[r²SCAN, on the structure from r²SCANh] Na2Ti6O13 (sodium hexatitanate) (space group C2/m): ε_∞ (r2SCAN) = 4.77
[r²SCAN+rVV10] CuAu3Te4 (space group C2/m): atomic volume = 23.4 Å³ per atom
[mBEEF] SrNiO2 (space group Cmcm): largest on-site spin moment = 1.572 μ_B
[HSE06] fluorite-type PtSn2 (space group Fm-3m), +2.4% biaxial strain in the (110) plane: lowest zone-center optical phonon frequency (negative if imaginary) = 108.4 cm^-1
[PBEsol+DMFT] L12 FePt3 (space group Pm-3m) (remark: not the ground state): largest paramagnetic-state d-shell local moment at long times = 2.934 μ_B, highest instantaneous on-site magnetic moment of the d electrons = 3.071 μ_B
[r2SCAN] Cu2Au4GaSb (space group R-3m), 121Sb Mössbauer spectrum: isomer shift at Sb nuclei (InSb standard) = -3.49 mm/s, e²qQ for Sb = -7.75 mm/s, electric field gradient V_zz at Sb = 17.7 ×10²¹ V/m², Sb quadrupolar asymmetry parameter η_Q = 0.00
[PBEsol] Mg2ScTi2VN6 (space group P3m1): shear modulus μ = 169 GPa, Young's modulus = 406 GPa
[r2SCAN] LiCaNdF6 (space group P3), (10-10) surface: surface energy = 0.69 J/m^2
[r2SCAN] Sr3PdGa3Ge2 (space group P-62m): Ge 4s orbital occupancy per atom = 1.6, DOS-weighted average of E − E_F over occupied Ge 4s states = -7.88 eV, Ge 4p orbital occupancy per atom = 3.4, DOS-weighted average of E − E_F over occupied Ge 4p states = -1.64 eV
[HSE06] RbBaUO4 (space group I4mm): theoretical band-gap energy = 3.65 eV
[r²SCAN+SOC] MgZr2Pd9 (space group P4/mmm), neutral Zr vacancy, 24-atom cell: near-Fermi-level density of states (DOS, window half-width ≈ 0.4 eV) = 0.744 states/eV per atom
[r2SCAN] Mg2Cu2Si (space group C2/c): avg. Bader vol. (Mg) = 6.1 Å³, avg. Bader vol. (Cu) = 20.2 Å³, avg. Bader vol. (Si) = 24.0 Å³